{"compound": "MoWSTe3", "space_group": "Pm", "method": "HSE06+D3", "conventional cell volume [Å³]": 140.9, "number of formula units Z": 1}
{"compound": "Fr2Ag3Au3S4", "space_group": "P-1", "method": "r2SCAN", "unit cell volume [Å³]": 377.7, "number of atoms in the cell": 12}
{"compound": "HfLi2NaF8", "space_group": "I-4", "method": "r2SCAN", "unit cell volume [Å³]": 274.3, "number of formula units Z": 2}
{"compound": "In2NP", "space_group": "Pmc21", "method": "PET-OMat-S (machine-learned potential)", "unit cell volume [Å³]": 166.0, "number of formula units Z": 2}
{"compound": "SnOs2Zr3LaBaS", "space_group": "P4/nmm", "method": "r2SCAN", "unit cell volume [Å³]": 907.2, "number of formula units Z": 4, "volume per atom [Å³]": 25.20}
{"compound": "Au3Hf2Mg", "space_group": "P4/mmm", "method": "PBEsol", "unit cell volume [Å³]": 109.7, "number of atoms in the cell": 6}
{"compound": "InAu6Ge", "space_group": "Cmmm", "method": "PBEsol", "volume of the conventional unit cell (16 atoms) [Å³]": 288.1}
{"compound": "CrO", "space_group": "R-3m", "method": "r²SCAN+U", "unit cell volume (hexagonal axes) [Å³]": 138.0, "number of formula units Z": 6}